Simulation summary

1. trigonal B5C36N5 [P3m1]: DFT-r2SCAN total magnetic moment per formula unit 0.00 μB
2. CoNiCuSn [P21/m]: DFT-PBE (remark: another spin order may be lower) net moment 1.28 μB per formula unit
3. C5H13Cl3N2Mn [P21]: optB88-vdW (remark: another spin order may be lower) net moment 5.00 μB per formula unit
4. tetragonal TiTaO4 [I4_1md]: DFT-PBE (remark: other calculations of this phase find no net moment) net moment 0.99 μB per formula unit
5. α-PbO2-type GeO2 [Pbcn]: r2SCAN+rVV10 total magnetic moment per formula unit 0.00 μB
6. trigonal BiAuTe [P3m1]: r2SCAN+D4 magnetic moment per formula unit 0.00 μB
7. RbNa3TiS4 [P-43m]: DFT-HSE06 net moment per formula unit 0.00 μB
8. trigonal NiAsO3 [P-31m]: r2SCAN+U net moment 0.00 μB per formula unit
9. orthorhombic Hf4Fe4Au2Rh2AlIn3 [Fmm2]: DFT-r2SCAN (remark: another spin order may be lower) total magnetic moment per formula unit 6.38 μB
10. triclinic NH4In8(PH4)I10 [P1]: r2SCAN+rVV10 total spin moment 0.00 μB per formula unit
11. tetragonal LiLaBr4 [I4_1/a]: r2SCAN+rVV10 magnetic moment 0.00 μB/formula unit
12. trigonal PdNi2 [P-3m1]: DFT (LDA) net moment 1.64 μB per formula unit